Computed values

At the DFT-r2SCAN level, barium nickel trioxide in No. 185 shows a magnetic moment per formula unit of 0.00 μB.
At the DFT-r2SCAN level, Ba<sub>3</sub>N<sub>3</sub>Y in No. 194 (remark: the magnetic order is undecided) shows a total spin moment of 0.00 μB/formula unit.
At the r2SCAN+rVV10 level, Ni(OH)2 in R-3m shows a total magnetic moment of 0.00 μB/formula unit.
According to optB86b-vdW, Br<sub>2</sub>La<sub>2</sub>P in No. 164 has a total spin moment of 0.00 μB/formula unit.
According to DFT-HSE06, thortveitite-type magnesium diarsenate has a net magnetic moment of 0.00 μB/formula unit.
At the DFT-PBE level, Cs<sub>3</sub>STeTl in No. 31 shows a total magnetic moment of 0.00 μB/formula unit.
According to DFT-r2SCAN, Cs<sub>3</sub>LiPb<sub>4</sub> in No. 31 has a magnetic moment of 0.00 μB/formula unit.
At the mTASK level, FeGa in Pm-3m shows a net moment per formula unit of 2.51 μB.
According to r2SCAN+rVV10, Ga<sub>2</sub>O<sub>7</sub>Ru in No. 12 has a net magnetic moment of 0.00 μB/formula unit.
At the vdW-DF3-opt2 level, CuS<sub>4</sub>V<sub>2</sub> in No. 227 (remark: in its own antiferromagnetic order) shows a net magnetic moment of 0.00 μB/formula unit.
At the DFT-HSE06 level, tribarium diantimonide in No. 70 shows a magnetic moment of 0.00 μB/formula unit.
According to r2SCAN+rVV10, Ti2CN in R-3m has a magnetic moment of 0.00 μB/formula unit.
According to DFT-r2SCAN, Sr6Ge5N2 in Pmmn has a total spin moment of 0.00 μB/formula unit.
According to r2SCAN+rVV10, MnAg in Pm-3m (remark: not the ground state) has a magnetic moment of 4.30 μB/formula unit.
At the r2SCAN+rVV10 level, CdSiTe3 in C2221 shows a total spin moment of 0.00 μB/formula unit.
According to DFT-r2SCAN, IrLi<sub>12</sub>Pa<sub>3</sub>Se<sub>16</sub> in No. 1 (remark: the magnetic order is undecided) has a total magnetic moment of 2.00 μB/formula unit.
At the DFT-r2SCAN level, Co<sub>3</sub>Mn in No. 225 shows a total spin moment of 9.10 μB/formula unit.
At the DFT-PBE level, CoIr in No. 166 (remark: not the ground state) shows a net moment per formula unit of 1.75 μB.
At the r2SCAN+U level, Sr4CrRe2O12 in R-3m shows a magnetic moment of 2.00 μB/formula unit.
At the r2SCAN+rVV10 level, CrGaSe<sub>3</sub> in No. 160 (remark: the magnetic order is undecided) shows a total spin moment of 3.0 μB/formula unit.
At the DFT-PBE level, AsCrFe in No. 189 (remark: not the ground state) shows a magnetic moment of 2.07 μB per formula unit.
At the DFT-r2SCAN level, Ce<sub>2</sub>GeSi in No. 11 shows a total moment μ<sub>tot</sub> of 0.00 μB per formula unit.
At the DFT-r2SCAN level, B<sub>6</sub>Nb<sub>5</sub> in No. 65 shows a total spin moment of 0.00 μB per formula unit.
At the DFT-r2SCAN level, FrIrO<sub>3</sub> in No. 194 shows a total spin moment per formula unit of 0.00 μB.